Within r²SCAN, RbInSn2 (P212121) is found to have a volume of the conventional unit cell of 535.4 Å³ and a number of atoms in the cell of 16.
Within GGA-PBEsol, orthorhombic titanium monosulfide (Cmcm) is found to have a volume of the conventional unit cell of 114.1 Å³ and a number of atoms in the cell of 8.
trigonal Ti3VC2Ga2 (P3m1) was studied in GGA-PBEsol, where its volume of the conventional unit cell (8 atoms) equals 102.8 Å³.
Within r2SCAN+rVV10, cubic thallium(III) oxide is found to have a volume of the conventional unit cell of 1179 Å³ and a number of formula units Z of 16.